DFT results

MgAu2Al (P4/mmm) | MACE-MPA-0 (machine-learned potential) | bulk modulus B 96 GPa
CaAl$_2$O(BO$_3$)$_2$ (R$\bar{3}$c) | r2SCAN meta-GGA | bulk modulus B 110 GPa
Cu$_2$AuZn$_3$ (P4/mmm) | HSE06 hybrid DFT | bulk modulus B 113 GPa
In2Ga9Al (P4/mmm) | r2SCAN meta-GGA | bulk modulus B 53 GPa
NiPd$_5$In$_2$Sn$_4$ (Immm) | DFT (PBEsol) | bulk modulus B 120 GPa
mitrofanovite Pt$_3$Te$_4$ | r²SCAN+rVV10 | bulk modulus B 65 GPa
K6Na2MnW6O24·12H2O (R-3m) | r²SCAN+U+rVV10 | bulk modulus B 40 GPa
B2 caesium iodide, r2SCAN+rVV10 optimized structure | AFQMC, under hydrostatic pressure (remark: in a supercell of 4 atoms, carried to the infinite crystal by the RPA) | bulk modulus B 14 GPa [observed: bulk modulus 12.4 GPa (298 K, adiabatic)]